First-principles data

hexagonal W₃Se₄S₂ (P-6m2, No. 187), (0001) surface, Se-terminated, with W, Se and S beneath by r2SCAN+rVV10 → cleavage energy 16.7 meV/Å², tensile surface stress averaged over directions 0.0 N/m
triclinic C₁₈H₂₀Cu₂I₂N₂O₄S₂ (P-1, No. 2), (01-2) surface, H-terminated, with H, O, C, H, H, HI, CH, H, C₂OH and CNS beneath by r2SCAN+rVV10 → cleavage energy 15.6 meV/Å², filled surface states above valence top 0.11 eV, tensile surface stress averaged over directions 0.0 N/m